r2SCAN meta-GGA run on AlGa4BeCu6Sc6Li5 (P1) finished: calculated density = 4.82 g/cm3, ΔE vs. competing phases = 33 meV/atom, cohesive energy (E_coh) = 3.60 eV/atom, total DOS at the Fermi energy = 0.27 per eV per atom
HSEsol run on MnIn15Te8S16 (Cm) finished: calculated density = 4.43 g/cm3, ΔE vs. competing phases = 63 meV/atom
DFT (PBEsol) run on GaLuRb2Cl6 (R-3) finished: calculated density = 3.439 g/cm3, nearest-neighbor distance averaged over all atoms = 2.741 Å, unit-cell parameter a = 7.691 Å, lattice parameter c = 17.77 Å, average distance from Cl to its 2 nearest neighbors = 2.734 Å
r2SCAN meta-GGA run on AuPtTaMg (P4mm), SL with (m, n) = (1, 1) finished: calculated density = 14.97 g/cm3, nearest-neighbor distance averaged over all atoms = 2.802 Å, unit-cell parameter a = 2.920 Å, lattice parameter c = 7.770 Å, average distance from Pt to its 12 nearest neighbors = 2.831 Å, average distance from Au to its 12 nearest neighbors = 2.896 Å
r2SCAN meta-GGA run on Zr18B36C (Cmmm), spin polarization neglected finished: calculated density = 5.99 g/cm3, cohesive energy (E_coh) = 7.00 eV/atom, total DOS at the Fermi energy = 0.104 per eV per atom
r2SCAN meta-GGA run on SiP2O7 (P63/m) finished: calculated density = 2.90 g/cm3, ΔE vs. competing phases = 6 meV/atom, cohesive energy (E_coh) = 5.61 eV/atom [observed: SiP2O7 (AIII, monoclinic, P21/c): density 3.046 g/cm³ (single crystal, X-ray density, X-ray diffraction)]
r2SCAN meta-GGA run on amorphous Co63B20Hf17 (remark: a learned potential made the glass) finished: mass density (ρ) = 10.244 g/cm3, formation energy per atom = -0.142 eV/atom
r2SCAN meta-GGA run on Mn2Co21B6 (Fm-3m) finished: calculated density = 8.31 g/cm3
r2SCAN meta-GGA run on amorphous Fe63B14Co13Hf10 (remark: a learned potential made the glass) finished: mass density (ρ) = 8.76 g/cm3
r2SCAN+rVV10 run on amorphous Nb2O5-TiO2-Ta2O5 (molar ratio 41.6:54:4.4) (remark: a learned potential made the glass) finished: mass density (ρ) = 4.56 g/cm3
r2SCAN+rVV10 run on Ga2PdO5 (C2/c) finished: calculated density = 6.66 g/cm3, ΔE vs. competing phases = 16 meV/atom, cohesive energy (E_coh) = 4.61 eV/atom
r2SCAN meta-GGA run on Zr7Hf8SbO32 (Cmm2) finished: calculated density = 8.25 g/cm3, ΔE vs. competing phases = 56 meV/atom, cohesive energy (E_coh) = 7.41 eV/atom
r2SCAN+rVV10 run on amorphous Zr57Ta27Si10Nb6 oxide (remark: a learned potential made the glass) finished: mass density (ρ) = 5.80 g/cm3
r2SCAN+rVV10 run on La5C2I9 (P-1) finished: calculated density = 5.43 g/cm3, ΔE vs. competing phases = -18 meV/atom, cohesive energy (E_coh) = 4.64 eV/atom
r2SCAN+rVV10 run on In2Te2Se (Cc) finished: calculated density = 5.52 g/cm3, ΔE vs. competing phases = 11 meV/atom, cohesive energy (E_coh) = 3.09 eV/atom
r2SCAN+D3(BJ) run on NbTiMoS6 (P3m1) finished: calculated density = 4.241 g/cm3, nearest-neighbor distance averaged over all atoms = 2.433 Å, unit-cell parameter a = 3.276 Å, lattice parameter c = 18.07 Å, average nearest-neighbor distance at the 6-coordinate Nb site = 2.458 Å
r2SCAN meta-GGA run on BeZnGe2As4 (I-4) finished: calculated density = 5.11 g/cm3, cohesive energy (E_coh) = 3.29 eV/atom
r2SCAN meta-GGA run on CrWV6 (Cmmm) finished: calculated density = 8.36 g/cm3
r2SCAN+rVV10 run on amorphous Hf59La22Ti19 oxide (remark: a learned potential made the glass) finished: mass density (ρ) = 7.66 g/cm3
r2SCAN+rVV10 run on VSb3S6 (P21/m) finished: calculated density = 4.33 g/cm3, ΔE vs. competing phases = 24 meV/atom, cohesive energy (E_coh) = 3.71 eV/atom
r2SCAN meta-GGA run on CrV6Ge (P3) finished: calculated density = 6.836 g/cm3, nearest-neighbor distance averaged over all atoms = 2.404 Å, unit-cell parameter a = 6.669 Å, lattice parameter c = 8.141 Å
r2SCAN meta-GGA run on Al28Zr14C35O (R3), spin polarization neglected finished: calculated density = 4.44 g/cm3, cohesive energy (E_coh) = 6.29 eV/atom, total DOS at the Fermi energy = 0.082 per eV per atom
r2SCAN+rVV10 run on LiRb2Sb (Cmcm) finished: calculated density = 3.22 g/cm3, ΔE vs. competing phases = 1 meV/atom, cohesive energy (E_coh) = 2.12 eV/atom
r2SCAN meta-GGA run on Sc3WN5 (P21/m) finished: calculated density = 5.77 g/cm3, cohesive energy (E_coh) = 6.49 eV/atom
r2SCAN meta-GGA run on Ag2VO2(PO4) (C2/m) finished: calculated density = 5.36 g/cm3
r2SCAN meta-GGA run on Ta2Mg3O8 (R-3m) finished: calculated density = 6.01 g/cm3, ΔE vs. competing phases = 113 meV/atom, cohesive energy (E_coh) = 6.36 eV/atom
r2SCAN+rVV10 run on NiSi2S5 (Pmma) finished: calculated density = 2.79 g/cm3, cohesive energy (E_coh) = 4.38 eV/atom
r2SCAN meta-GGA run on BiSbO4 (Pnna) finished: calculated density = 8.12 g/cm3, ΔE vs. competing phases = -70 meV/atom, cohesive energy (E_coh) = 4.21 eV/atom
r2SCAN+U run on GaScMgO4 (P4122) finished: calculated density = 4.33 g/cm3
r2SCAN+rVV10 run on C13H14N2 (P-1) finished: calculated density = 1.26 g/cm3
r2SCAN+rVV10 run on Bi3Zr5 (P63/mcm) finished: calculated density = 9.50 g/cm3, ΔE vs. competing phases = 39 meV/atom, cohesive energy (E_coh) = 5.13 eV/atom, total DOS at the Fermi energy = 0.64 per eV per atom
r2SCAN+rVV10 run on SnZr2MgO6 (Pc) finished: calculated density = 5.57 g/cm3, ΔE vs. competing phases = 71 meV/atom, cohesive energy (E_coh) = 6.54 eV/atom